Simulation summary

According to DFT-HSE06, C20H32Cl2CuN4O12 (P-1) has a max abs(m) in Cu atomic spheres of 0.81 μ_B.

According to r²SCAN+rVV10 and r²SCAN, C9H20Br5N (I-4) has a frequency of the strongest IR mode of 628 cm⁻¹, a maximum IR mode intensity of 182 km/mol, an IR intensity summed over all modes of 1386 km/mol and a highest longitudinal-optic (LO) polar mode frequency of 3138 cm⁻¹.

At the DFT-r2SCAN level, Ni6AgAl (P4/mmm) shows a density of states at the Fermi energy of 0.71 per eV per atom.

According to r²SCAN + SOC, holes in ordered HgSe0.8S0.2 (R3m) (remark: The undoped crystal's own electrons and holes change the coefficient by 10 μV/K or more up to 10¹⁹ per cm³ at 300 K, up to 10²⁰ at 600 K and up to 10²⁰ at 900 K, and the second set's often at heavier doping and lower temperature too. Those values, of which some even have their sign reversed, hang on the overlap, and on giving electrons and holes the same relaxation time. r2SCAN can close a real gap) has a peak τ-scaled power factor σS²/τ at 300 K of 6.3 ×10¹⁰ W/(m K² s) and a peak τ-scaled power factor σS²/τ at 600 K of 19 ×10¹⁰ W/(m K² s).

According to r²SCAN+rVV10, Cu2HgGeTe2Se2 (C2) has a DOS at the Fermi level (SOC included) of 0.01 per eV per atom.

At the DFT-r2SCAN level, LiAlSe2 (Pna21) shows a shear elastic modulus of 19.8 GPa, a tensile modulus of 50.9 GPa, a Poisson's ratio of 0.29, a crystallographic density Dx of 3.42 g/cc, an incompressibility K of 39.7 GPa and a universal anisotropic index of 0.22.

According to r²SCAN+rVV10, NaSrScCl6 (P-31c) has a mean atomic volume of 27 Å³ per atom.

According to r²SCAN+rVV10, TlLaSe2 (P63/mmc) has a mean Bader basin volume V_Bader of Tl of 32.8 Å^3, a mean Bader basin volume V_Bader of La of 22.2 Å^3 and a mean Bader basin volume V_Bader of Se of 36.0 Å^3.

According to DFT-r2SCAN, YMg3Ga2 (Immm) has a crystallographic density Dx of 3.84 g/cc, a formation energy ΔEcp relative to the most competing phases of 41 meV atom⁻¹, an E_coh per atom of 2.83 eV/atom and a density of states at the Fermi level of 0.38 per eV per atom.

According to r²SCAN+SOC, HfGa2Al (I4/mmm) (same cell size and shape as TaGa2Al) has a calculated electronic band gap of 0.0 eV.

At the DFT-r2SCAN level, the (10-10) surface of Y5Si3C (P63/mcm) (ending in Si over Y) shows a surface energy γ of 1.4 J/m^2.

At the r²SCAN+rVV10 level, KCN (Pmmn) (remark: in the model cell's axes, which needn't be the real crystal's) shows a single-crystal elastic constant C11 of 29.6 GPa, a single-crystal elastic constant C12 of 3.3 GPa, a single-crystal elastic constant C13 of 23.4 GPa, a single-crystal elastic constant C33 of 43.6 GPa, a single-crystal elastic constant C44 of 3.4 GPa and a single-crystal elastic constant C66 of 4.1 GPa.

According to DFT-r2SCAN, RbBa2IrO4 (I4/mmm) has a formation energy of -2.0 eV/atom.

At the r²SCAN+rVV10 level, La3ZnN (R-3c) shows a density of states at the Fermi energy of 0.27 per eV per atom.

At the r²SCAN+U level, ordered Mg1.5Cd0.5VF6(100) (Cmm2) shows a surface energy γ of 0.7 J/m^2.

At the N12 level, ZnCd2STe2 (P3m1) shows a minimum optical phonon frequency ω_min at the Γ point (imaginary modes negative) of 25.09 cm⁻¹.

At the SevenNet-l3i5 (machine-learned potential) level, TiNi (Pmma) (same cell size and shape as TiPd) shows a minimum optical phonon frequency ω_min at the Γ point (imaginary modes negative) of 103.0 cm⁻¹.

At the r²SCAN+SOC level, Y3PdZn3Si2 (P-62m) shows a mean density of states in a window of roughly ±0.2 eV centred on EF of 0.380 states/eV per atom.

At the DFT-HSE06 level, Zr5In3 (Cmmm) shows a minimum optical phonon frequency ω_min at the Γ point (imaginary modes negative) of 39.56 cm⁻¹.

According to r²SCAN+U, Fe2AlO2(BO3) (Pbam) has a distance between the nearest boron and oxygen atoms of 1.37 Å, a distance between the nearest aluminum and oxygen atoms of 1.93 Å and a distance between the nearest iron and oxygen atoms of 1.98 Å.

At the r²SCAN+rVV10 level, Y2MgSe (R-3m) shows a partial DOS of Y 4d states at EF per eV and Y atom of 1.04 and a partial DOS of Se 4p states at EF per eV and Se atom of 0.11.

According to r²SCAN with HSE06 band edges, antisite copper on the magnesium sublattice in Cu2MgTiS4 (I-42m) (optimal growth conditions for forming the defect) (remark: further charges may be stable) has an energy of defect formation with the Fermi level at the gap centre of -0.17 eV.

At the r²SCAN+rVV10 level, Cu2MgSiSe4(010)/CuGaSe2(101) shows an ideal work of separation (W_sep) of 0.28 J/m^2, a shortest nearest-neighbour distance across the interface of 2.41 Å and an interfacial dipole of -0.21 eV.

According to DFT-r2SCAN, PbRe2O6 (R-3m) has a mean atomic volume of 13 Å³ per atom.